Simulation summary

r2SCAN gives tetragonal Mn₂FeInC [P4/mmm, no. 123] a 3d-projected electron count per Mn site in the occupied bands of 5.6, an occupied Mn 3d band center relative to the Fermi level of -3.08 eV, a 3d-projected electron count per Fe site in the occupied bands of 6.6, an occupied Fe 3d band center relative to the Fermi level of -2.80 eV, a 5s-projected electron count per In site in the occupied bands of 1.3 and an occupied In 5s band center relative to the Fermi level of -6.98 eV.
r2SCAN gives CaTh<sub>2</sub>Sc [P4/mmm] a calculated density of 7.11 g cm⁻³, a formation energy ΔE<sub>cp</sub> relative to the most competing phases of 139 meV per atom and a cohesive energy E<sub>c</sub> of 4.36 eV atom⁻¹.
r2SCAN+rVV10 gives Rb2KUS4 [P2/m] an effective mass of electrons of 20.00 m₀.
r2SCAN+rVV10 predicts that CsRbCu<sub>2</sub>ZrSe<sub>4</sub> [P2] has an electron effective mass along a of 0.46 m₀, a m<sub>e</sub>* along b of 0.61 m₀ and an out-of-plane (⊥ ab) electron effective mass m* of 1.4 m₀.
r2SCAN predicts that a neutral Al-site vacancy in Al<sub>6</sub>C<sub>3</sub>N<sub>2</sub> [R-3m] has a vacancy-induced change in total magnetic moment of 1.24 μ_B.
r2SCAN gives Hf<sub>2</sub>Ir<sub>3</sub>Pt<sub>3</sub> [Pmmm] an average net Bader charge per Hf atom of 1.94 e, an average net Bader charge per Ir atom of -0.61 e and an average net Bader charge per Pt atom of -0.69 e.
r2SCAN gives K3Cr(O2)4 [I-42m] an electron DOS mass m<sub>de</sub> of 6.6 m₀, an effective density of states in the conduction band at 300 K of 4.3e+20 per cm³, a spacing of the two lowest conduction bands in the spin channel of the CBM of 0.00 eV, an energy separation to the opposite-spin conduction band minimum of 0.04 eV, a m<sub>h</sub> of 5.7 m₀ and a hole density-of-states effective mass of 7.6 m₀.
r2SCAN+rVV10 and r2SCAN gives W<sub>2</sub>MoSe<sub>2</sub>S<sub>4</sub> [P3m1] a strongest IR peak position of 294 cm^-1, a maximum IR mode intensity of 96.6 km/mol, a ΣI_IR of 116 km/mol and a maximum polar-mode LO frequency ω<sub>LO</sub> of 435 cm^-1.
r2SCAN+rVV10 gives KZnAuSe<sub>2</sub> [Cmme] a K-site V<sub>zz</sub> of 0.75 ×10²¹ V/m², a quadrupole asymmetry parameter for potassium of 0.48, a magnitude of e²qQ/h at the K site of 1.09 MHz, a highest-frequency K NQR line of 0.566 MHz, a Zn-site V<sub>zz</sub> of 1.80 ×10²¹ V/m² and a quadrupole asymmetry parameter for zinc of 0.52.
r2SCAN predicts that Sc<sub>2</sub>MnCuC [P4/mmm] has a 3d-projected electron count per Sc site in the occupied bands of 1.9, an occupied Sc 3d band center relative to the Fermi level of -1.95 eV, a 3d-projected electron count per Mn site in the occupied bands of 5.6, an occupied Mn 3d band center relative to the Fermi level of -2.71 eV, a 3d-projected electron count per Cu site in the occupied bands of 9.7 and an occupied Cu 3d band center relative to the Fermi level of -2.75 eV.
r2SCAN gives K3NpMo2O10 [P-1] an energy above the ground-state hull of 0.0 meV per atom, a cohesive energy E<sub>c</sub> of 5.43 eV atom⁻¹, a calculated density of 4.15 g cm⁻³ and a DFT+SOC formation energy of -2.521 eV atom⁻¹.
HSE06 gives a (001) slab of lanthanum vanadate (LaVO<sub>4</sub>) [I4<sub>1</sub>/a] (8.9 Å thick film) a conduction band minimum below the vacuum level of 3.2 eV.
r2SCAN predicts that Ba<sub>2</sub>InSn<sub>7</sub> [P-4m2] has a ρ × λ (worst axis) of 101 ×10⁻¹⁶ Ω m².
LDA gives L12 PdCu<sub>3</sub> (under 3 GPa pressure) a density of states N(E) averaged over approximately E<sub>F</sub> ± 0.2 eV of 0.371 states/eV per atom and a ⟨v<sub>F</sub>⟩ of 7.063 10⁵ m/s.
r2SCAN predicts that a neutral N-site vacancy in triiron nitride (Fe<sub>3</sub>N) [C222<sub>1</sub>] (in the nitrogen-rich limit) has a defect formation energy of 0.7 eV.
r2SCAN with spin–orbit coupling predicts that YMnCoC<sub>2</sub> [I-4m2] has a MCA constant of 0.063 MJ/m³ and a magneto-crystalline anisotropy energy E<sub>MCA</sub> of 0.023 meV per magnetic atom.